Task: estimate the DFT (r2SCAN) result for a neutral Zn vacancy (V_Zn) in tetragonal Sc-Zn-Sn compound ScZn2Sn (space group P4/mmm) (Zn-rich).
Answer: formation energy of the unrelaxed defect 0.87 eV and change in total magnetic moment 0.0 μ_B

Q: What does r2SCAN+rVV10 give for monoclinic pertechnetyl fluoride (TcO3F) (space group P2_1/c)?
A: The monolayer thickness excluding van der Waals radii is 4.65 angstrom, the interlayer spacing in the crystal is 5.67 angstrom and the closest atomic contact between neighboring layers is 2.91 angstrom.

Task: estimate the DFT (r2SCAN) result for hexagonal Nb4SnC2N (space group P-6m2).
Answer: V/N 13.6 A^3/atom

Q: What does r2SCAN+rVV10 give for triclinic CdSn2F6·6H2O (space group P-1)?
A: The averaged Cd self-IFC is 160 N/m, the averaged Sn self-IFC is 195 N/m, the averaged O self-IFC is 550 N/m, the averaged H self-IFC is 258 N/m and the averaged F self-IFC is 87 N/m.

Q: What does PET-MAD-S 1.6 (machine-learned potential) give for tetragonal Ba-Zn-Ga-Sn compound BaZnGaSn2 (space group I-4m2)?
A: The heat of formation is -0.44 eV per atom.

Q: What does DFT (r2SCAN) give for BeCdZn2P4 (space group P21)?
A: The shear modulus is 52 GPa and the Young's modulus E is 129 GPa.

Task: estimate the r2SCAN+rVV10 result for monoclinic rubidium copper manganese telluride (Rb2Cu2MnTe4) (space group C2/m).
Answer: EFG Vzz (Rb) 3.53 ×10²¹ V/m², EFG asymmetry parameter η at the Rb site 1, absolute value of the nuclear quadrupole coupling constant of rubidium 11.4 MHz, highest-frequency Rb NQR line 6.58 MHz, EFG Vzz (Cu) 1.58 ×10²¹ V/m² and EFG asymmetry parameter η at the Cu site 0.39

Task: estimate the DFT (r2SCAN) result for monoclinic Mg-Pd-Zn compound Mg2Pd2Zn3 (space group C2/m).
Answer: absolute value of the nuclear quadrupole coupling constant of palladium 100 MHz and highest-frequency Pd NQR line 29.0 MHz

Q: What does DFT (r2SCAN) give for tetragonal Cu-Zn-Al compound CuZn3Al12 (space group P4/mmm)?
A: The reflectance (λ = 450 nm) is 86 %, the reflectance (λ = 550 nm) is 84 %, the reflectance (λ = 633 nm) is 79 % and the reflectance (λ = 650 nm) is 77 %.

Task: estimate the DFT (r2SCAN) result for monoclinic lithium silver gallium fluoride (LiAgGaF5) (space group C2/c).
Answer: electron effective mass at 12° from the normal to the bc plane 0.53 mₑ, effective electron mass in the b direction 0.58 mₑ and electron effective mass along a direction 12° from [001] 0.64 mₑ

Task: estimate the DFT (LDA) result for delafossite YCuO2 (space group R-3m).
Answer: calculated band gap 2.61 eV
Experiment gives YCuO2 (phase not stated) an optical gap of 3.5 eV.

Task: estimate the DFT (r2SCAN) result for orthorhombic Sc2SbS (space group Pnma).
Answer: V/N 22.1 A^3/atom